Simulation summary

Compound, Space group, Functional, Remark, Result
rhombohedral AgCs5As2, R-3m, hybrid DFT (HSE06), -, theoretical E_g^dir 1.93 eV; theoretical band gap including spin-orbit coupling 1.49 eV
Li5PSe, P4/mmm, DFT (r2SCAN), -, CBM effective mass 0.45 m₀
monoclinic NbSeCl3, P2/c, r²SCAN+rVV10, without LO-TO splitting, ω_max(Γ) 375 cm-1
"film of Ti2AlC(0001) on body-centered cubic W(111), coincidence cell 4", -, r²SCAN+rVV10, -, work per unit area to separate the interface into two free surfaces 4.34 J/m2; shortest interatomic distance across the interface 2.45 Å; contact potential difference Φ(Ti2AlC) − Φ(W) 0.459 eV